DFT results

Crystal  Symmetry  Functional  Remark  Result
orthorhombic SrBiAgSe3  Cmcm, no. 63  HSE06  -  cell volume V (Z = 4) 635.7 Å³
rhombohedral Zn2V3MnO8  R-3m, no. 166  PBEsol  -  volume of the unit cell (hexagonal axes) 436.7 Å³; number of atoms in the cell 42
AlBNP  Pmc21  PBEsol  -  unit cell volume 92.10 Å³; number of atoms in the cell 8
monoclinic CdGe2ZnO4  Pm, no. 6  PBEsol  -  unit-cell volume 112.5 Å³; number of atoms in the cell 8
NaSr2O6Cl  Fm-3m  MACE-MPA-0 (machine-learned potential)  -  unit-cell volume (40 atoms) 486.3 Å³
orthorhombic Zr2AuGa  Cmmm, no. 65  HSE06  -  volume of the conventional unit cell 153.4 Å³; number of atoms in the cell 8
SnSiC2  P-4m2  rSCAN  -  unit cell volume 51.62 Å³; number of formula units Z 1
rhombohedral In2Ga3P4Sb  R3m, no. 160  BEEF-vdW  -  cell volume V (hexagonal axes, 30 atoms) 755.6 Å³
monoclinic Y2NiSiO6  P2_1/c, no. 14  r²SCAN+U  -  unit cell volume (Z = 2) 207.4 Å³
monoclinic Zr2Mo3Ge4  P2_1/c, no. 14  r²SCAN  -  cell volume (Z = 2) 299.0 Å³
NaBa3N  P63/mmc  PBEsol  -  volume of the unit cell 409.3 Å³; number of formula units Z 2
monoclinic Sr2SnSiGe  Pm, no. 6  r²SCAN  -  volume of the unit cell 139.1 Å³; number of formula units Z 1
monoclinic Cd2HgAsI3  Pm, no. 6  BEEF-vdW  -  volume of the unit cell 293.9 Å³; number of atoms in the cell 7
cubic Li7Mg  Fm-3m, no. 225  r²SCAN  -  unit cell volume 664.0 Å³; number of atoms in the cell 32
monoclinic Ge2SiC  Cm, no. 8  PBEsol  -  volume of the conventional unit cell 275.9 Å³; number of formula units Z 4; volume per atom 17.24 Å³
trigonal PbIn4Te7  P-3m1, no. 164  PBE+D3(BJ)  -  volume of the conventional unit cell 368.2 Å³; number of formula units Z 1
hexagonal CaBi  P6_3/mmc, no. 194  BEEF-vdW  -  unit cell volume 145.8 Å³; number of atoms in the cell 4
2H-SnS2  -  r²SCAN+D3(BJ)  -  unit cell volume 68.85 Å³; number of formula units Z 1; volume per atom 22.95 Å³
trigonal Sn2PbP2Se6  P-3, no. 147  TM  doubtful: the cell isn't fully relaxed  cell volume 300.6 Å³; number of formula units Z 1
trigonal BaMg5P4  P-3m1, no. 164  HSE06  -  unit cell volume 220.0 Å³; number of atoms in the cell 10
MgRh4Ir3  C2/m  r²SCAN  -  conventional cell volume 225.0 Å³; number of formula units Z 2
orthorhombic Ba2PbSrO4  Cmmm, no. 65  r²SCAN  -  cell volume V 310.7 Å³; number of formula units Z 2
trigonal Pb3HgS2Te2  P3m1, no. 156  LDA  -  unit cell volume 271.9 Å³; number of formula units Z 1
orthorhombic SiSe2  -  r²SCAN  -  cell volume V (12 atoms) 367.0 Å³